Computed values

Task: estimate the DFT (r2SCAN) result for MoNi₅ [P6̄2m, No. 189].
Answer: plasma energy 3.16 eV, rms band velocity at the Fermi level 1.97 ×10⁵ m/s, ρ0λ product 10.6 ×10⁻¹⁶ Ω m², minimum plasma frequency 3.06 eV, largest principal plasma frequency 3.35 eV and product of bulk resistivity and mean free path (ρ0λ) along the optimal axis 9.96 ×10⁻¹⁶ Ω m²

Task: estimate the r2SCAN+rVV10 result for V₂Se₃S [P6̄m2, No. 187].
Answer: density of states at the Fermi level 0.070 per eV per atom

Q: What does DFT (r2SCAN) give for HoFeGe₂ [P2₁/m, No. 11]?
A: The max. spin moment in a sphere (excl. 4f moments) is 1.71 μB.

Task: estimate the SevenNet-l3i5 (machine-learned potential) result for GaInAl₂O₆ [P3̄m1, No. 164].
Answer: min. optical phonon freq. at Γ (imag. as negative) 94.90 cm⁻¹

Q: What does r2SCAN+rVV10 give for Sn3SbTe2 [I4mm]?
A: The ħω_p (intraband, unscreened) is 4.07 eV, the lowest of the three principal unscreened plasma energies is 3.09 eV, the energy of the lowest-lying plasmon is 14.83 eV, the −Re(ε)/Im(ε) at a wavelength of 633 nm is 0.77, the total solar absorptance of an opaque surface is 28 % and the daylight transmittance of a 10 nm film is 14 %.

Q: What does PET-OMat-S (machine-learned potential) give for Ca2AgZn [P4/mmm]?
A: The bulk modulus B0 is 33 GPa.

Q: What does DFT (r2SCAN) give for SrPb₃V₂O₈ [Amm2, No. 38] (with the lattice vectors of Ba₃SrV₂O₈)?
A: The N(E) within ~0.4 eV of EF is 0.261 states/eV per atom, the spin polarization around the Fermi energy is 99.28 % and the maximum site-projected spin moment is 1.043 μB.

Q: What does DFT (r2SCAN) give for Zr2SnP [R3m] (remark: metallic, and in good metals electrons carry most of the heat)?
A: The Pugh ratio (K/G) is 2.90, the speed of sound (longitudinal) is 5.00 km s⁻¹, the transverse sound velocity is 2.43 km s⁻¹, the Debye velocity is 2.73 km s⁻¹, the Debye temperature (ΘD) is 294 K and the κ_min is 0.72 W/(m K).

Q: What does DFT-PBEsol give for MgZnS₂ [R3m, No. 160] (with the lattice vectors of MgZnSe₂)?
A: The min. optical phonon freq. at Γ (imag. as negative) is 84.68 cm⁻¹.

Task: estimate the DFT (r2SCAN) result for Y₁₂Fe₅Pb [Immm, No. 71].
Answer: formation energy from the elements -0.05 eV per atom

Task: estimate the DFT (r2SCAN) result for Pd₄Pt₃Ag [C2/m, No. 12].
Answer: (ρλ)_max (worst transport axis) 11.9 ×10⁻¹⁶ Ω m² and spin polarization of the current 25 %

Q: What does r2SCAN+rVV10 with HSE06 band edges give for NaF (100) on a 4H SiC (101̄0) substrate?
A: The valence-band offset (NaF minus SiC) is -4.11 eV and the conduction-band offset (NaF minus SiC) is 1.58 eV.

Q: What does DFT (r2SCAN) give for BaOsTeO6 [P312]?
A: The nearest-neighbour bond length d(Te–O) is 1.98 angstrom, the nearest-neighbour bond length d(Os–O) is 2.00 angstrom and the nearest-neighbour bond length d(Ba–O) is 2.71 angstrom.

Task: estimate the r2SCAN+rVV10 result for HgZnSeS [R3m, No. 160].
Answer: calculated density 6.55 g/cc, ΔE vs. competing phases 84 meV per atom and cohesive energy per atom 2.58 eV per atom

Q: What does PBEsol+DMFT give for Rb₂NbI₆ [Fm3̄m, No. 225]?
A: The maximum PM-phase persistent d-shell moment is 0.986 μB, the maximum instantaneous local moment of a d shell is 1.761 μB and the quasiparticle mass enhancement 1/Z is 2.128.

Task: estimate the MACE-MPA-0 (machine-learned potential) result for Pb₅SnSe₆ [C2/m, No. 12].
Answer: atomic volume 29.8 Å³ per atom